Simulation summary

Calculations on orthorhombic CsSrFeF6 in Imma with r²SCAN+U yield a mean-field ordering temperature of 144 K, a paramagnetic Curie temperature θ_p of -146 K, a spin-wave bandwidth of 15 meV, a maximum spin-wave velocity of 8.4 km/s and a minimum magnon velocity v_min of 1.5 km/s.
Calculations on hexagonal Hf3Co2Zn3 in P-62m with r²SCAN yield a mean-field ordering temperature of 348 K and a maximum spin-wave velocity of 78 km/s.
With r²SCAN, we obtain for monoclinic AgRu(SO4)2 in C2/m a mean-field ordering temperature of 61 K, a paramagnetic Curie temperature θ_p of -63 K, a spin-wave bandwidth of 32 meV and a maximum spin-wave velocity of 25 km/s.
With r²SCAN+U, we obtain for orthorhombic Ba2Co(SeO3)2Cl2 in Pnnm a mean-field ordering temperature of 11 K, a paramagnetic Curie temperature θ_p of -11 K, a spin-wave bandwidth of 1.9 meV and a maximum spin-wave velocity of 1.6 km/s.
Calculations on tetragonal LuMn4Al8 in I4/mmm with r²SCAN (remark: With all its spins parallel, the crystal lies 31 meV per spin above this order in r2SCAN, which is far less than in the model. So its spins don't follow the model, and none of these values can be relied on) yield a mean-field ordering temperature of 1090 K, a paramagnetic Curie temperature θ_p of -878 K, a spin-wave bandwidth of 353 meV and a maximum spin-wave velocity of 120 km/s. Experimentally, LuMn4Al8 (I4/mmm) has a Curie-Weiss temperature of 10 K (ThMn12 type).
With r²SCAN, we obtain for tetragonal ScMnAl5 in P4/mmm (remark: With all its spins parallel, the crystal lies 12 meV per spin above this order in r2SCAN, which is far less than in the model. So its spins don't follow the model, and none of these values can be relied on) a mean-field ordering temperature of 470 K.
With r²SCAN, we obtain for hexagonal La3CrWO6S3 in P6_3/m a mean-field ordering temperature of 552 K, a paramagnetic Curie temperature θ_p of -640 K, a spin-wave bandwidth of 87 meV and a maximum spin-wave velocity of 36 km/s.